formula & space group & system & method & result \\
\hline
NaLiCa₂Lu₂Si₂O₈F₄ & I4₁/acd, tetragonal & - & HSE06 hybrid DFT & HSE06 Raman shift of the most intense line above 50 cm⁻¹ 867 1/cm; Raman scattering efficiency of the strongest peak above 50 cm⁻¹ (HSE06) 10.2 10⁻⁹ per cm and steradian; total Raman scattering efficiency above 50 cm⁻¹ (HSE06, LO modes excluded) 56.5 10⁻⁹ per cm and steradian; area of the dominant Raman line normalised to that of the whole spectrum, from the HSE06 hybrid functional 18 %; highest zone-centre vibrational wavenumber from HSE06, excluding the LO shift 994 1/cm \\
TiIrMgAl & F4̄3m, cubic & - & GW (G0W0 from r2SCAN) & calculated min. direct gap 1.624 eV \\
DyCd & Pm3̄m, cubic & - & PBEsol+SOC & average DOS within approximately ±0.2 eV of the Fermi level 4.247 states/eV per atom; highest spin magnetic moment among all atomic sites 4.447 μB; maximum absolute m_orb over all atomic sites 3.454 μB \\
C7H6AuCl3N2 & Cc & - & r2SCAN+rVV10 & energy above the convex hull 261 meV per atom; atomization energy per atom 4.62 eV/atom; calculated density 2.77 g/cm3; heat of formation with spin-orbit effects included -0.130 eV/atom \\
MnFe₂ & Cmcm, orthorhombic & - & r2SCAN+SOC & spin magnetization 2.79 T \\
AuGeP & C2, monoclinic & - & r2SCAN meta-GGA & static dielectric constant 21.9 \\
zinc-blende manganese telluride & - & - & r2SCAN+rVV10 & phonon free energy Fph(50 K) 22 meV per atom; phonon free energy Fph(100 K) 15 meV per atom; phonon free energy Fph(200 K) -13 meV per atom; phonon free energy Fph(298 K) -52 meV per atom; phonon free energy Fph(600 K) -216 meV per atom; phonon free energy Fph(1000 K) -493 meV per atom \\
MgV₈O₂₀ & Pm, monoclinic & - & r2SCAN+rVV10 & V/N 12.2 A^3/atom \\
NaPtO(SO₄) & C2/c, monoclinic & - & r2SCAN shifted to the HSE06 gap & optical permittivity ε_opt 9.74; Δn(λ → ∞) 3.111; birefringence at 589 nm 1.426; threshold energy for direct absorption of 1 per micrometer 1.49 eV; calculated absorption onset relative to the band gap 0.00 eV \\
Sc₄Ga₂Al₅ & P2/m, monoclinic & - & r2SCAN meta-GGA & number of electrons in occupied 3p states per Al atom 2.3; occupied Al 3p band center relative to the Fermi level -2.75 eV \\
CsHfReN4 & P-3 & - & r2SCAN+rVV10 & formation energy -0.81 eV/atom \\
CrPt4CoP & P4/mmm & on the lattice of CrPt4PdP & DFT (PBEsol) & average DOS within approximately ±0.2 eV of the Fermi level 1.201 states/eV per atom; spin polarization ratio near the Fermi energy 36.58 %; highest spin magnetic moment among all atomic sites 2.546 μB \\
NaLiSnO3 & C2/m & - & HSE06 hybrid DFT & calculated band gap 4.77 eV \\
Rb₃Re₂NCl₁₀ & I4/mmm, tetragonal & - & r2SCAN+rVV10 & energy above the convex hull 10 meV per atom; atomization energy per atom 3.76 eV/atom; calculated density 3.81 g/cm3; heat of formation with spin-orbit effects included -1.476 eV/atom \\
Na2Dy2B2TeO10 & P21/c & - & r2SCAN meta-GGA & energy offset between the first and second valence bands 0.00 eV \\
TaF₅ (tantalum pentafluoride) & P2₁/c, monoclinic & - & r2SCAN+rVV10 & mean Bader effective charge QB of Ta 3.27 e; mean Bader effective charge QB of F -0.65 e \\
YZrPd4Al2 & P-6m2 & - & r2SCAN meta-GGA & mean Bader effective charge QB of Y 1.77 e; mean Bader effective charge QB of Zr 1.75 e; mean Bader effective charge QB of Pd -1.64 e; mean Bader effective charge QB of Al 1.52 e \\
NiIr5 & Cm & - & r2SCAN meta-GGA & net magnetization 0.00 μB/atom \\
Ca₂Fe₂N₃ & C2/m, monoclinic & - & r2SCAN meta-GGA & V/N 13.2 A^3/atom \\
Ti₄RuS₈ & C2/m, monoclinic & - & r2SCAN meta-GGA & formation energy -1.42 eV/atom \\
KYTe₂ & R3̄m, rhombohedral & - & r2SCAN shifted to the HSE06 gap+SOC & calculated absorption onset relative to the band gap 1.04 eV; threshold energy for direct absorption of 10 per micrometer 2.88 eV; direct-transition absorption coefficient α(589 nm) 0.00 per μm; η_max of an ideal 0.5 μm thick solar cell (direct transitions only) 4.4 % \\
Ir3Co & R-3m & - & PBEsol+DMFT & largest long-lived d-shell local moment in the paramagnetic state 0.683 μB; largest instantaneous d-shell magnetic moment 1.608 μB; quasiparticle mass enhancement factor m*/mb 1.517 \\
NiIr2S4 & Fd-3m & - & r2SCAN meta-GGA & K/μ 2.24; vl 4.30 km s⁻¹; shear wave velocity 2.28 km s⁻¹; average elastic wave velocity vm 2.55 km s⁻¹; θD 297 K; κ_min 0.76 W/mK \\
BaSrPbBr6 & P-31c & - & r2SCAN+rVV10 & number of electrons in occupied 5p states per Ba atom 6.0; barium 5p band centre (filled states only, valence band top at zero) -11.45 eV; number of electrons in occupied 6s states per Pb atom 2.0; lead 6s band centre (filled states only, valence band top at zero) -6.02 eV; number of electrons in occupied 6p states per Pb atom 1.4; number of electrons in occupied 4p states per Br atom 5.7 \\
HfNbPd & P4/nmm & - & DFT (PBEsol) & V/N 17.6 A^3/atom \\
SrNiPdAs₂ & I4/mmm, tetragonal & - & HSE06 hybrid DFT & calculated band gap 0.00 eV \\
K₃Pr₂TbSe₆ & C2/m, monoclinic & - & r2SCAN+rVV10 & electron DOS effective mass 1.3 m_0; NC (300 K) 3.9e+19 cm⁻³; energy distance from the lowest conduction band to the next 0.35 eV; hole mass 0.74 m_0; valence band DOS mass 1.4 m_0; valence band effective density of states Nv at 300 K 4e+19 cm⁻³ \\
Eu₃BiHf₄O₁₄ & R3̄m, rhombohedral & - & r2SCAN meta-GGA & saturation magnetization 0.71 T \\
Cu₆GaGe & P6̄m2, hexagonal & - & r2SCAN+SOC & average DOS within approximately ±0.2 eV of the Fermi level 0.305 states/eV per atom \\
cubic SrTiO₃(100) on a tetragonal OsAl₂(001) substrate & - & - & r2SCAN+rVV10 & interfacial work of separation 2.38 J m-2; minimum atom–atom distance between film and substrate 1.81 Å; dipole-induced potential shift at the interface 0.349 eV \\
CsFeCl4 & Pnma & (100) surface, ending in Cl over Cs, from the bulk band edges & r2SCAN+U+rVV10 & CBM depth below vacuum 4.26 eV \\
Ta₂Mn & I4/mmm, tetragonal & - & AM05 & wavenumber of the lowest-lying optical phonon at the Brillouin zone centre (negative if imaginary) 153.0 1/cm \\